Calculated properties

r2SCAN+rVV10 gives Sr2CuGa (#160) a monolayer strain on release from the crystal of 1.1 %, a center-to-center distance between adjacent layers in the bulk of 7.91 Å and a closest interlayer contact distance of 4.62 Å.
r2SCAN+rVV10 predicts that CuAs2Se (#156) has a monolayer strain on release from the crystal of 0.0 %, a center-to-center distance between adjacent layers in the bulk of 6.91 Å and a closest interlayer contact distance of 3.22 Å.
r2SCAN+rVV10 predicts that TaBSe (#166) has a monolayer strain on release from the crystal of 0.0 %, a center-to-center distance between adjacent layers in the bulk of 9.88 Å and a closest interlayer contact distance of 3.75 Å.